At the r2SCAN+U level, ZnFeSn2O6 [P1] shows a heat of formation of -1.77 eV per atom.
According to DFT-PBEsol, Al4As4HgSe [R3m, No. 160] has a heat of formation of -0.39 eV per atom.